DFT results

crystal	space group	method	volume of the conventional unit cell [Å³]	number of formula units Z
monoclinic Ca2HgO2I2	C2/m	r²SCAN	341.4	2